| compound | space group | system | method | remark | result |
|---|---|---|---|---|---|
| Al7P5Sb2 | R3m, no. 160 | - | PET-MAD-S 1.6 (machine-learned potential) | - | lowest zone-centre optic mode frequency (negative when imaginary) 37.42 cm^-1 |
| In3MoO7 | P21, no. 4 | - | r2SCAN+U and HSE06 | signs depend on the cell's orientation | piezo constant e34 -0.34 C m⁻²; piezo constant e36 -0.19 C m⁻² |
| RuY | Pm-3m, no. 221 | [111] axis strained uniaxially by -0.75% | SevenNet-l3i5 (machine-learned potential) | - | E(ε) − E(0) 0.159 meV/atom; uniaxial stress (+ tensile, − compressive) -0.339 GPa |
| Pd3W | I4/mmm, no. 139 | pressurized to 5 GPa | WC | - | near-Fermi-level density of states (DOS, window half-width ≈ 0.2 eV) 0.647 states/eV per atom; average electron speed at the Fermi level 3.966 10⁵ m/s |
| MoCo3NiSi7 | Pmm2 | - | vdW-DF2 | - | near-Fermi-level density of states (DOS, window half-width ≈ 0.4 eV) 0.292 states/eV per atom |
| Cu6Pd5Pt | Cmmm, no. 65 | - | DFT-r2SCAN | - | imaginary part of the interband dielectric function at 3 eV 9.8; imaginary part of the interband dielectric function at 5 eV 5.5 |
| Au4BaLa3 | Pm, no. 6 | - | DFT-r2SCAN | - | Re εr at 633 nm wavelength -7.0; imaginary dielectric function ε2(633 nm) 12 |
| BiHf2InPd2 | I-42d, no. 122 | - | HSE06 + spin-orbit coupling | - | intrinsic σ/τ at room temperature 0.00042 ×10¹⁸ per Ω m s; intrinsic σ/τ at 600 K 0.12 ×10¹⁸ per Ω m s; intrinsic σ/τ at 900 K 0.97 ×10¹⁸ per Ω m s |